Compound  Symmetry  System  Theory  Remark  Result  measured
rutile SnO2  P42/mnm  -  r²SCAN+rVV10  -  mass density 6.95 g/cm³; energy relative to competing phases -548 meV/atom; cohesive energy 5.01 eV atom⁻¹  density = 6.95 g/cm³ (cassiterite, single crystal), cohesive energy = 4.76 eV per atom (heats of formation)
Re3Ru2OsB9  R3m  -  r2SCAN  -  mass density 12.19 g/cm³; energy relative to competing phases 72 meV/atom; cohesive energy 6.94 eV atom⁻¹; electronic DOS g(E<sub>F</sub>) 0.25 per eV per atom  -
Cs<sub>2</sub>AgTaTe<sub>4</sub>  Fddd  -  r²SCAN+rVV10  -  mass density 5.49 g/cm³; energy relative to competing phases -1 meV/atom; cohesive energy 3.67 eV atom⁻¹  -
Y2Pd4InGa3  P-4m2  -  r2SCAN  elastically unstable  mass density 8.13 g/cm³  -
AgCuPdO2  P1  -  r2SCAN  -  mass density 7.96 g/cm³; energy relative to competing phases 105 meV/atom; cohesive energy 3.77 eV atom⁻¹; electronic DOS g(E<sub>F</sub>) 0.21 per eV per atom  -
MnCd<sub>3</sub>Se<sub>4</sub>  P-42m  -  r2SCAN  -  mass density 5.269 g/cm³; mean nearest-neighbour (NN) spacing 2.586 Å; cell length a 6.066 Å; c-axis length 6.065 Å; avg. NN distance at the Cd site (4 neighbors) 2.655 Å  -
Sr2Pd4PtBi3  P-4m2  -  r2SCAN  -  mass density 9.92 g/cm³  -
Zr<sub>2</sub>PbC MAX phase  -  -  PBEsol  -  mass density 9.18 g/cm³; energy relative to competing phases -48 meV/atom; electronic DOS g(E<sub>F</sub>) 0.44 per eV per atom  density = 9.2 g/cm³ (M2AX (211 MAX phase), theoretical density from lattice parameters)
cobalt(II) telluride  P4/nmm  -  r²SCAN+rVV10  -  mass density 7.00 g/cm³; energy relative to competing phases 149 meV/atom; cohesive energy 3.71 eV atom⁻¹; electronic DOS g(E<sub>F</sub>) 0.69 per eV per atom  CoTe (B8, P63/mmc): density = 8.77 g/cm³
Ca<sub>3</sub>Ge<sub>2</sub>  R-3  -  r2SCAN  -  mass density 3.16 g/cm³; energy relative to competing phases 57 meV/atom; cohesive energy 3.48 eV atom⁻¹  -
ScTiN<sub>2</sub>  R-3m  -  r2SCAN  -  mass density 4.88 g/cm³; energy relative to competing phases -1 meV/atom; cohesive energy 6.63 eV atom⁻¹; electronic DOS g(E<sub>F</sub>) 0.33 per eV per atom  -
L21 Co<sub>2</sub>ZnGe  -  -  r2SCAN  -  mass density 9.22 g/cm³; energy relative to competing phases 50 meV/atom; cohesive energy 3.73 eV atom⁻¹; electronic DOS g(E<sub>F</sub>) 0.34 per eV per atom  -
Y<sub>4</sub>Si<sub>3</sub>H<sub>4</sub>Br<sub>4</sub>F<sub>10</sub>  P-1  -  r2SCAN  -  mass density 3.50 g/cm³; energy relative to competing phases 48 meV/atom; cohesive energy 4.83 eV atom⁻¹  -
Pd6Ag3Sn  C2/m  no spin  r2SCAN  -  mass density 11.20 g/cm³; cohesive energy 3.88 eV atom⁻¹; electronic DOS g(E<sub>F</sub>) 0.365 per eV per atom  -
amorphous tin silicon oxide (Si/(Sn+Si) = 0.29)  -  -  r²SCAN+rVV10  a learned potential made the glass  ρ 5.21 g/cm³  -
ScPd<sub>2</sub>Si<sub>3</sub>  C2/m  -  r2SCAN  -  mass density 5.80 g/cm³  -
Cu2NbO4F  C2  -  r2SCAN  -  mass density 5.00 g/cm³; energy relative to competing phases 39 meV/atom; cohesive energy 5.20 eV atom⁻¹  -
amorphous As28Sb6Te52Se14  -  -  r²SCAN+rVV10  a learned potential made the glass  ρ 5.257 g/cm³; E 17.467 GPa; mean coordination number ⟨r⟩ 2.397; mean bond distance 2.660 Å; formation energy E<sub>f</sub> 0.068 eV atom⁻¹  -
Ba<sub>3</sub>Sr<sub>3</sub>Ir<sub>3</sub>AlGa<sub>2</sub>  Cm  -  PBEsol  -  mass density 5.853 g/cm³; mean nearest-neighbour (NN) spacing 2.862 Å; cell length a 7.496 Å; unit cell dimension b 12.99 Å; c-axis length 8.632 Å; β (conventional cell) 106.8 °  -
Ni–Zr–Ti amorphous alloy (64 at.% Ni, 19 at.% Zr and 17 at.% Ti)  -  -  r2SCAN  a learned potential made the glass; some cells are partly ordered  ρ 7.67 g/cm³  -
K<sub>2</sub>HoWO<sub>4</sub>(PO<sub>4</sub>)  Ibca  -  r2SCAN  -  mass density 4.76 g/cm³; energy relative to competing phases -17 meV/atom  -
Pb<sub>2</sub>BiI  R-3m  -  r2SCAN  -  mass density 8.277 g/cm³; mean nearest-neighbour (NN) spacing 3.280 Å; cell length a 4.716 Å; c-axis length 23.45 Å; avg. NN distance at the Pb site (6 neighbors) 3.358 Å  -
Ti3P-type Ta<sub>3</sub>Si  -  -  r2SCAN  -  mass density 14.12 g/cm³; energy relative to competing phases -22 meV/atom; cohesive energy 7.62 eV atom⁻¹; electronic DOS g(E<sub>F</sub>) 0.49 per eV per atom  density = 14.11 g/cm³ (PTi3 type)
La<sub>5</sub>Zn<sub>2</sub>Al  I4/mcm  -  r2SCAN  -  mass density 5.95 g/cm³  -